When SnSiO4 [#173] is calculated with MACE-MPA-0+D3(BJ) (machine-learned potential) (remark: doubtful: the cell and its end members may not have kept one structure), the ΔH_mix relative to SiO2 (P6322) and SnO2 (P6322) is 16.09 meV atom⁻¹.